CoPSe (Pbca, No. 61) was studied in DFT (r2SCAN), where its unit cell volume equals 353.2 Å³ and its number of atoms in the cell equals 24.